Na2CeYSe4 (C2/m)
functional: PBEsol
unit cell volume (16 atoms): 413.3 Å³

tin lead sulfide (Sn3PbS4) (Pm-3m)
functional: PET-OMAD-S (machine-learned potential)
cell volume: 193.2 Å³
number of formula units Z: 1

SnPtS2Te2 (Imm2)
functional: PET-OMat-S (machine-learned potential)
conventional cell volume: 655.4 Å³
number of atoms in the cell: 24

W (P63/mmc)
functional: PBEsol
volume of the unit cell: 32.07 Å³
number of atoms in the cell: 2